Computed values

Formula, Space group, Method, Result
cubic Au1 In1 Pd1 Zr1, "F-43m, #216", HSE06, cell volume V 296.7 Å³; number of atoms in the cell 16; volume per atom 18.55 Å³
orthorhombic Mo4 Pt3 Rh1, "Cmm2, #35", PBEsol, unit cell volume 235.3 Å³; number of atoms in the cell 16; volume per atom 14.70 Å³
tetragonal As2 K1 Mg2 Na1, "P4mm, #99", HSE06, unit-cell volume (6 atoms) 151.0 Å³; volume per atom 25.16 Å³
Y3Cu2In3, P-62m, r2SCAN, unit cell volume 183.3 Å³; number of formula units Z 1; volume per atom 22.91 Å³
trigonal Mo1 P2 Ti1, "P-3m1, #164", MS2, unit cell volume (Z = 1) 58.78 Å³
AcCuS2, Cmc21, r2SCAN, unit cell volume (16 atoms) 354.9 Å³
rock-salt HfC, "Fm-3m, #225", MACE-MPA-0 (machine-learned potential), unit-cell volume 100.6 Å³; number of atoms in the cell 8
monoclinic Co1 Ga1 O5 Sr2, "Cc, #9", r2SCAN, unit cell volume (36 atoms) 482.8 Å³
cubic La4 Pb3, "I-43d, #220", MACE-MPA-0 (machine-learned potential), conventional cell volume (Z = 4) 968.7 Å³
monoclinic Al1 H3 Mo3 N8 O1 Si2, "Cm, #8", r2SCAN+rVV10, volume of the conventional unit cell 341.6 Å³; number of formula units Z 2
delafossite LaCuO2, R-3m, HSEsol, conventional cell volume (hexagonal axes) 211.4 Å³; number of atoms in the cell 12
orthorhombic As1 P1 Sn1 Zn1, "Pmm2, #25", PBE, conventional cell volume 98.83 Å³; number of formula units Z 1